Computed values

Crystal & Space group & System & Method & Static refractive index in the independent-particle approximation & Independent-particle birefringence Δn in the long-wavelength limit \\
\hline
In8P7S8SbZn8 & P1, no. 1 & gap: HSE06, wavelength: 589, thickness: 500 & r2SCAN with independent particles and HSE06's gap, at long wavelengths & 2.68 & 0.037 \\